r²SCAN+DMFT at 600 K, paramagnetic gives MnFeN2 (I-42d) (double counting: following, bands: r2scan, kelvin: 600) a paramagnet's gap by DMFT of 0.0 eV.

PBEsol+DMFT at 600 K, paramagnetic predicts that Ba3Sc2V2As2O5 (#139) (double counting: following, bands: pbesol, kelvin: 600) has a paramagnet's gap by DMFT of 0.0 eV, a lasting local moment by DMFT of 1.74 μB and an instantaneous local moment by DMFT of 2.46 μB.

PBEsol+DMFT at 600 K with a fixed double counting, paramagnetic gives Co5Pt7 (#8) a paramagnet's gap by DMFT of 0.0 eV, a mass enhancement by DMFT of 2.92, an electronic heat capacity coefficient γ by DMFT, per formula unit of 241.6 mJ/(mol K²), a largest instantaneous local moment along one axis by DMFT of 1.86 μB and a paramagnet's largest lasting local moment along one axis by DMFT of 1.44 μB.

PBEsol+DMFT at 600 K with a fixed double counting, paramagnetic gives TcMn2C (#62) (double counting: fixed, bands: pbesol, kelvin: 600) a paramagnet's gap by DMFT of 0.0 eV, a mass enhancement by DMFT of 2.66, an electronic heat capacity coefficient γ by DMFT, per formula unit of 28.4 mJ/(mol K²), a paramagnet's largest lasting local moment along one axis by DMFT of 1.46 μB and a largest instantaneous local moment along one axis by DMFT of 2.49 μB.

r²SCAN+DMFT at 600 K with a fixed double counting, paramagnetic predicts that ScTiVN3 (Imm2) (double counting: fixed, bands: r2scan, kelvin: 600) has a paramagnet's gap by DMFT of 0.0 eV, a paramagnet's largest lasting local moment along one axis by DMFT of 1.22 μB and a largest instantaneous local moment along one axis by DMFT of 2.05 μB.

PBEsol+DMFT at 600 K with a fixed double counting, paramagnetic gives MgTi2CN2 (P-3m1) (double counting: fixed, bands: pbesol, kelvin: 600) a paramagnet's gap by DMFT of 0.0 eV, a mass enhancement by DMFT of 1.05, an electronic heat capacity coefficient γ by DMFT, per formula unit of 1.4 mJ/(mol K²), a paramagnet's largest lasting local moment along one axis by DMFT of 0.02 μB and a largest instantaneous local moment along one axis by DMFT of 1.42 μB.